First-principles data

* Ba2Nb2O7 (space group C2/m): GGA-PBEsol hole eff. mass (directional harmonic avg.) 2.589 m₀, Voigt–Reuss–Hill shear modulus 15.46 GPa, modulus of elasticity (Hill average) 42.31 GPa, Poisson's ratio from the Hill-averaged bulk and shear moduli 0.368, speed of sound (longitudinal, polycrystalline) 4.140 km/s
* tetragonal Fe4 Hf1 Ni15 (space group #123): r2SCAN meta-GGA (remark: metallic, and in good metals electrons carry most of the heat) B/G 2.02, longitudinal speed of sound 6.03 km/s, shear-wave speed cs 3.29 km/s, average elastic wave velocity vm 3.67 km/s, Debye temperature TD 488 K, theoretical minimum κL 1.4 W/m-K
* Ba2Zn5Si (space group Cmcm): r2SCAN meta-GGA shortest Zn–Si bond length 2.51 Å, distance between nearest zinc atoms 2.57 Å, shortest Ba–Zn bond length 3.26 Å
* monoclinic Li4 O6 Rh1 Zr1 (space group #5): r2SCAN meta-GGA site-averaged Rh spin moment (incl. induced contributions) 1 μ_B
* tetragonal Co2 Ga1 Sb1 Ta2 (space group #122), at T = 300 K: r2SCAN meta-GGA phonon frequency below which 50% of the heat is carried 68 cm-1, phonon frequency below which 90% of the heat is carried 139 cm-1
* tetragonal Mn2 Ti1 V1 (space group #123): r2SCAN meta-GGA density ρ 6.45 g/cm³
* monoclinic Ni1 Sb2 Se4 (space group #12): r2SCAN+rVV10 shifted to the HSE06 gap static refractive index n(0) 3.80, ε∞ 14.4, refractive index at a wavelength of 589 nm 4.53, birefringence in the long-wavelength limit 0.554, Δn at 589 nm 0.807, threshold energy for direct absorption of 1 per micrometer 1.44 eV
* monoclinic Ag1 P3 S6 (space group #13): r2SCAN+rVV10 energy above hull (E_hull) 44 meV atom⁻¹, cohesive energy 3.42 eV per atom, density ρ 3.02 g/cm³
* monoclinic Au1 Rb1 Te3 Zr1 (space group #11): HSE06 hybrid DFT computed bandgap 0.47 eV
* monoclinic Ba1 Cd1 H6 Ru1 (space group #8): GGA-PBEsol lowest zone-center optical phonon frequency (negative if imaginary) 81.26 cm-1
* triclinic Co1 Lu2 O14 S2 Te2 (space group #2), at T = 300 K: r2SCAN+U κL,a 3.0 W/m-K, κph ∥ b 1.8 W/m-K, κL along c 2.1 W/m-K
* CsNp2O7 (space group Pm): r2SCAN+U Vzz at the Cs nucleus 5.12 ×10²¹ V/m², EFG asymmetry parameter η at the Cs site 0.05, magnitude of e²qQ/h at the Cs site 0.425 MHz, maximum cesium nuclear quadrupole resonance (NQR) frequency 0.091 MHz
* tetragonal Cd1 Pb3 Se4 (space group #139): GGA-PBEsol (remark: without LO-TO splitting) top zone-centre optical mode 148 cm-1
* orthorhombic Cu2 K3 O4 (space group #63): r2SCAN meta-GGA Vzz at the O nucleus 8.75 ×10²¹ V/m², EFG asymmetry parameter η at the O site 0.82, magnitude of e²qQ/h at the O site 5.42 MHz, maximum oxygen nuclear quadrupole resonance (NQR) frequency 1.48 MHz
* orthorhombic Cs1 Gd1 Te3 Zn1 (space group #63): r2SCAN+rVV10 shifted to the HSE06 gap computed blueshift of the absorption onset from the bandgap 0.19 eV, threshold energy for direct absorption of 10 per micrometer 2.75 eV, direct contribution to the absorption coefficient at 589 nm 0.00 per μm, theoretical maximum power conversion efficiency of a 0.5 μm thick solar cell from direct absorption 15.0 %
* tetragonal Fe1 Ge1 Mg2 Rh4 (space group #123): r2SCAN meta-GGA computed bandgap 0.00 eV
* hexagonal B2 Np1 Pt6 (space group #191): r2SCAN meta-GGA EFG asymmetry parameter η at the B site 0.00
* monoclinic Ag1 Rb2 S6 U2 (space group #12): r2SCAN+rVV10 energy above hull (E_hull) 42 meV atom⁻¹, cohesive energy 4.67 eV per atom, density ρ 4.97 g/cm³, formation energy with SOC -1.478 eV per atom
* triclinic Ho5 O12 V2 (space group #2): r2SCAN+U VB1–VB2 splitting in the spin channel of the VBM 0.96 eV
* hexagonal ordered Sn0.5Ge0.25Si0.25 (space group #187): PET-OMAD-S (machine-learned potential) (remark: without LO-TO splitting) top zone-centre optical mode 419 cm-1
* cubic TlSe (thallium monoselenide) (space group #225): r2SCAN, from the Fermi surface average plasma frequency ωp 6.13 eV
* tetragonal Ca1 Ir4 Mg8 (space group #139): r2SCAN meta-GGA CIELAB lightness L* 75, a* (CIELAB colour) -3, b* value 6, C* value in CIELAB color space 6
* monoclinic C7H7NO2 (space group #4): r2SCAN+rVV10 shortest H–O bond length 1.04 Å, shortest C–H bond length 1.08 Å, shortest C–O bond length 1.22 Å, shortest C–N bond length 1.33 Å, distance between nearest carbon atoms 1.38 Å
* tetragonal Ag2 Be1 I4 (space group #121): GGA-PBEsol lowest zone-center optical phonon frequency (negative if imaginary) 30.35 cm-1, ε∞ (isotropic average) 4.786, mean κ_lat (T = 300 K) 0.639 W/m-K, in-plane (⊥ c) lattice thermal conductivity at room temperature 0.537 W/m-K, phonon thermal conductivity along the c-axis at room temperature 0.841 W/m-K, mean κ_lat of the monoisotopic crystal at room temperature 0.639 W/m-K
* Ti3TaZr glass: r2SCAN meta-GGA (remark: a learned potential made the glass; some cells are partly ordered; not converged) thermoelectric power at room temperature 3.1 μV K⁻¹
* hexagonal BaZrSe3 (space group P63/mmc), holes: r2SCAN + SOC (remark: The undoped crystal's own electrons and holes change the coefficient by 10 μV/K or more up to 10¹⁹ per cm³ at 300 K, up to 10²⁰ at 600 K and up to 10²⁰ at 900 K, and the second set's often at heavier doping and lower temperature too. Those values hang on the gap, and on giving electrons and holes the same relaxation time. r2SCAN can close a real gap. HSE06 gives these bands a gap of 0.02 eV) largest ratio of power factor to scattering time at room temperature 11 ×10¹⁰ W/(m K² s), largest ratio of power factor to scattering time at 600 K 46 ×10¹⁰ W/(m K² s), largest ratio of power factor to scattering time at 900 K 76 ×10¹⁰ W/(m K² s)
* monoclinic V3(PO4)2 (vanadium(II) phosphate) (space group #14): r2SCAN+U total magnetic moment per atom 0.00 μB/atom
* amorphous B–Y–Mg–O (20.9 at.% B, 11.7 at.% Y, 9.2 at.% Mg and 58.2 at.% O): r2SCAN with HSE06's shift (remark: a learned potential made the glass) computed Tauc band gap 6.537 eV, refractive index (633 nm) 1.722
* Zr2GaN (space group R3m): r2SCAN meta-GGA ρλ along the worst axis 24.7 ×10⁻¹⁶ Ω m²
* tetragonal Hf2 La2 O5 Te2 (space group #139): r2SCAN+rVV10 formation enthalpy -3.19 eV per atom
* perovskite potassium magnesium fluoride, F_i: r2SCAN with HSE06 band edges zero-phonon line energy E_ZPL for capture of an electron by the defect with charge 0 6.34 eV, E_rel (e⁻ capture at q = 0) 2.72 eV, mean energy of the phonons coupled to electron capture by a center of charge 0 63 meV, S (Huang–Rhys, lower bound) for e⁻ capture at q = 0 43.4, classical ΔEb for nonradiative electron capture at charge 0 1.21 eV, PL band maximum ħω_max for radiative capture of a CBM electron in charge state 0 3.63 eV
* Au3TaSe4 (space group P-43m): r2SCAN+rVV10 energy above hull (E_hull) 112 meV atom⁻¹, cohesive energy 4.11 eV per atom, density ρ 8.31 g/cm³, formation energy with SOC -0.287 eV per atom